Simulation summary

According to DFT-r2SCAN, GaO(OH) (Pmn21) has a unit cell volume of 88.80 Å³ and a number of atoms in the cell of 8.

At the r2SCAN+rVV10 level, Cu2PtP2 (P-3m1) shows a unit cell volume (5 atoms) of 71.00 Å³.

At the HSE12s level, AlMo3Nb2 (R-3m) shows a unit cell volume (hexagonal axes, Z = 3) of 295.1 Å³.

At the DFT-r2SCAN level, Sc2Co3Ge5 (Cmc21) shows a unit cell volume (Z = 4) of 590.0 Å³.

At the DFT-r2SCAN level, PbBa3F8 (I4/mmm) shows a unit cell volume of 459.6 Å³ and a number of formula units Z of 2.

At the DFT-r2SCAN level, ZnPbTe2 (I4/mcm) shows a unit cell volume (Z = 4) of 458.1 Å³.

According to DFT-r2SCAN, HfTiCN (Pmma) has a unit cell volume of 88.71 Å³, a number of atoms in the cell of 8 and a volume per atom of 11.09 Å³.

According to r2SCAN+rVV10, Ga4Y4Ba (Pmmn) has a unit cell volume (Z = 2) of 500.8 Å³.

According to r2SCAN+SOC, TiZrSi2 (Amm2) has a unit cell volume of 130.4 Å³ and a number of atoms in the cell of 8.

At the SevenNet-0 (machine-learned potential) level, HgCd5S3TeSe2 (Cm) shows a unit cell volume of 699.7 Å³ and a number of formula units Z of 2.

According to SevenNet-0 (machine-learned potential), Zr4AsSeS4 (Cm) has a unit cell volume (20 atoms) of 446.9 Å³.

According to EAM (force field), AuCu2Ag (P3m1) has a unit cell volume of 59.05 Å³ and a number of formula units Z of 1.

At the DFT-PBE level, SnInLa4Si4 (P4/m) shows a unit cell volume (10 atoms) of 255.4 Å³.

At the DFT-r2SCAN level, Rb2PdI6 (Fm-3m) shows a unit cell volume (Z = 4) of 1454 Å³.

According to SevenNet-0 (machine-learned potential), MAX-phase GaZr2C has a unit cell volume (8 atoms) of 139.2 Å³ and a volume per atom of 17.40 Å³.

At the DFT-r2SCAN level, MnMoZr (Imma) shows a unit cell volume of 203.3 Å³, a number of formula units Z of 4 and a volume per atom of 16.94 Å³.